DFT results

| compound | space group | case | theory | remark | result | measured |
|---|---|---|---|---|---|---|
| BaIrOsO6 (barium iridium osmium oxide) | No. 74 | - | DFT (r2SCAN) | - | theoretical fundamental gap including spin–orbit effects 0.00 eV | - |
| Zr(S0.628O0.372)2 | No. 164 | randomly substituted solid solution | hybrid DFT (HSE06) | The cell didn't keep the structure that is given, since its atoms lie 0.35 Å (rms) from their sites, so its values are those of a distorted form | theoretical fundamental gap including spin–orbit effects 2.35 eV | - |
| Bi3 Se1 Te2 | No. 164 | - | r²SCAN+rVV10 | - | theoretical fundamental gap including spin–orbit effects 0.00 eV | - |
| Ac3Al4Sn2 | C2/m | - | DFT (r2SCAN) | - | theoretical fundamental gap including spin–orbit effects 0.00 eV | - |
| W3Mo4Cr intermetallic | No. 123 | - | DFT (r2SCAN) | - | theoretical fundamental gap including spin–orbit effects 0.00 eV | - |
| antiperovskite Yb3SnO | Pm-3m | - | hybrid DFT (HSE06) | - | theoretical fundamental gap including spin–orbit effects 0.00 eV | - |
| Ga2SiS | I-42d | temperature: 600, carriers: holes, doping: 19 | r²SCAN's bands with HSE06's correction to the gap (with spin-orbit coupling) | - | theoretical fundamental gap including spin–orbit effects 2.08 eV | - |
| Ca2NbIr4Ge3 (calcium niobium iridium germanide) | No. 115 | - | DFT (r2SCAN) | - | theoretical fundamental gap including spin–orbit effects 0.00 eV | - |
| HgSnSe (mercury tin selenide) | No. 156 | - | hybrid DFT (HSE06) | - | theoretical fundamental gap including spin–orbit effects 0.00 eV | - |
| Ta2V3Co intermetallic | No. 166 | - | DFT (r2SCAN) | - | theoretical fundamental gap including spin–orbit effects 0.00 eV | - |
| Fr2NaCdF6 | Fm-3m | - | DFT (r2SCAN) | - | theoretical fundamental gap including spin–orbit effects 0.00 eV | - |
| CrNi15Sn4 intermetallic | No. 123 | - | DFT (r2SCAN) | - | theoretical fundamental gap including spin–orbit effects 0.00 eV | - |
| KAmNb4O12 (potassium americium niobium oxide) | No. 38 | - | DFT (r2SCAN) | - | theoretical fundamental gap including spin–orbit effects 0.38 eV | - |
| PtTe | Cmcm | - | DFT (r2SCAN) | - | theoretical fundamental gap including spin–orbit effects 0.00 eV | PtTe (orthorhombic): band gap 0 eV (a metal, no gap) |
| ZnIn2Se2Te2 | No. 82 | randomly substituted solid solution | hybrid DFT (HSE06) | - | theoretical fundamental gap including spin–orbit effects 1.47 eV; theoretical band gap bowing parameter 0.72 eV | - |
| Pt5ZnGe | P4/mmm | - | DFT (r2SCAN) | - | theoretical fundamental gap including spin–orbit effects 0.00 eV | - |